Simulation summary

| crystal | space group | system | method | b* color value (+ yellow, − blue) | CIELAB chroma | solar absorptance of a flat surface [%] | daylight transmittance at a film thickness of 10 nm [%] | spectral bandwidth of optical hyperbolicity [eV] | difference in reflectivity between polarization directions at a wavelength of 350 nm [points] |
|---|---|---|---|---|---|---|---|---|---|
| In₃La₄ | R-3 | wavelength: 350, thickness: 10 | GGA-PBEsol | 3 | 3 | 36 | 22 | 0.00 | 3 |